Computed values

r²SCAN predicts that Co3Pt4 (R-3m) has a cell volume V (hexagonal axes, Z = 3) of 288.3 Å³.

RPBE predicts that As2In2Sr (P63/mmc, no. 194) has a cell volume V of 304.8 Å³ and a number of formula units Z of 2.